Calculated properties

PET-OMat-S (machine-learned potential) predicts that monoclinic ScBi2AlGaN5 in Cm, no. 8 has a unit cell volume (Z = 2) of 303.1 Å³.

r2SCAN predicts that tetragonal Ba4Hf3TiO12 in P4/mmm, no. 123 has a unit cell volume (20 atoms) of 282.8 Å³.

HSE06 predicts that hexagonal VZnGa in P6_3/mmc, no. 194 (remark: doubtful) has a unit cell volume (6 atoms) of 90.57 Å³.

PET-OMAD-S (machine-learned potential) predicts that orthorhombic SrLaAgSe3 in Cmcm, no. 63 has a unit cell volume of 639.4 Å³ and a number of atoms in the cell of 24.

r2SCAN gives orthorhombic Mg4Co in Ibam, no. 72 a unit cell volume of 389.4 Å³ and a number of formula units Z of 4.

PBE0 predicts that rhombohedral CdZnSeTe in R3m, no. 160 has a unit cell volume (hexagonal axes) of 346.6 Å³ and a number of formula units Z of 3.

SevenNet-0 (machine-learned potential) gives tetragonal LiSbO2 in P4/nmm, no. 129 a unit cell volume (Z = 2) of 107.4 Å³.

PBEsol predicts that orthorhombic CdZnSSe in Pmn2_1, no. 31 has a unit cell volume of 187.6 Å³ and a number of atoms in the cell of 8.

r2SCAN gives In5N2P2As in R3m a unit cell volume (hexagonal axes, 30 atoms) of 657.4 Å³.

r2SCAN+rVV10 gives stannite Cu2HgSiTe4 in I-42m, no. 121 a unit cell volume of 440.6 Å³, a number of formula units Z of 2 and a volume per atom of 27.54 Å³.

EAM (force field) gives CuAl2 in Cmcm a unit cell volume of 183.2 Å³, a number of formula units Z of 4 and a volume per atom of 15.27 Å³.

PBE predicts that monoclinic SnGeO4 in Cc, no. 9 has a unit cell volume of 543.5 Å³ and a number of formula units Z of 4.